Simulation summary

Sr₂CuUO₆ [No. 12]; r²SCAN; hole mass (along c) 1.6 m_e; hole mass (along b) 1.9 m_e
In2Sn3F8 [C2/c]; r2SCAN+rVV10; hole mass (at 5° from the normal to the ab plane) 1.2 m_e; hole mass (at 5° from a) 4.1 m_e; hole mass (along b) 8.6 m_e
6H-Ba₃SmRu₂O₉; r²SCAN; hole mass (in the ab plane) 12 m_e; hole mass (along c) 14 m_e
P₄N₄Br₈ [No. 86]; r2SCAN+rVV10; hole mass (in the ab plane) 15 m_e; hole mass (along c) 26 m_e